DFT results

TaZrCr₂O₈ (space group Cmmm, orthorhombic) by r2SCAN+U => magnitude of the Cr spin magnetic moment with spin-orbit coupling 2.22 μ_B, net spin magnetic moment including spin–orbit interaction 5.00 μB per formula unit
ZrMn6GaSn5 (space group P-6m2) by r²SCAN => magnitude of the Mn spin magnetic moment with spin-orbit coupling 3.51 μ_B
Li2LaNpO2Te2 (space group P4mm) by r²SCAN => magnitude of the Np spin magnetic moment with spin-orbit coupling 3.23 μ_B
PtPd₄ (space group I4/m, tetragonal) by r²SCAN => magnitude of the Pd spin magnetic moment with spin-orbit coupling 0.32 μ_B, magnitude of the Pt spin magnetic moment with spin-orbit coupling 0.43 μ_B, net spin magnetic moment including spin–orbit interaction 1.62 μB per formula unit
Os₂CoRbO₈ (space group C2/m, monoclinic) by r2SCAN+U => magnitude of the Co spin magnetic moment with spin-orbit coupling 2.50 μ_B, magnitude of the Os spin magnetic moment with spin-orbit coupling 0.44 μ_B
RuNiSb₄ (space group P2/m, monoclinic) by r²SCAN => magnitude of the Ru spin magnetic moment with spin-orbit coupling 0.40 μ_B
CuPuGeTe3 (space group P21/m) by r2SCAN+rVV10 => magnitude of the Pu spin magnetic moment with spin-orbit coupling 4.86 μ_B
Ta₂FeZn₂O₈ (space group C2/c, monoclinic) by r2SCAN+U => magnitude of the Fe spin magnetic moment with spin-orbit coupling 3.44 μ_B
PaLiNaSe₃ (space group P2₁/m, monoclinic) by r2SCAN+rVV10 => magnitude of the Pa spin magnetic moment with spin-orbit coupling 0.85 μ_B
AuFe₂V₂ (space group P4/mbm, tetragonal) by r²SCAN => magnitude of the V spin magnetic moment with spin-orbit coupling 1.53 μ_B, magnitude of the Fe spin magnetic moment with spin-orbit coupling 2.29 μ_B, net spin magnetic moment including spin–orbit interaction 0.84 μB per formula unit
ThCe₃Rb₃Se₈ (space group R3̄m, rhombohedral) by r2SCAN+rVV10 => magnitude of the Ce spin magnetic moment with spin-orbit coupling 1.00 μ_B, net spin magnetic moment including spin–orbit interaction 0.99 μB per formula unit
PtRuMnTa (space group Pmmm, orthorhombic) by r²SCAN => magnitude of the Mn spin magnetic moment with spin-orbit coupling 3.62 μ_B
LaUPu2O8 (space group Pmmm) by r²SCAN => magnitude of the U spin magnetic moment with spin-orbit coupling 0.67 μ_B, magnitude of the Pu spin magnetic moment with spin-orbit coupling 3.56 μ_B, net spin magnetic moment including spin–orbit interaction 8.62 μB per formula unit
Pt₂Pd₃Ni₄ (space group C2/m, monoclinic) by r²SCAN => magnitude of the Ni spin magnetic moment with spin-orbit coupling 1.04 μ_B, magnitude of the Pd spin magnetic moment with spin-orbit coupling 0.31 μ_B, magnitude of the Pt spin magnetic moment with spin-orbit coupling 0.40 μ_B, net spin magnetic moment including spin–orbit interaction 5.50 μB per formula unit
PaPbK₂S₄ (space group P2/m, monoclinic) by r2SCAN+rVV10 => magnitude of the Pa spin magnetic moment with spin-orbit coupling 0.85 μ_B
BiNi₂Sc₅ (space group I4/mcm, tetragonal) by r²SCAN => magnitude of the Sc spin magnetic moment with spin-orbit coupling 0.13 μ_B, net spin magnetic moment including spin–orbit interaction 1.35 μB per formula unit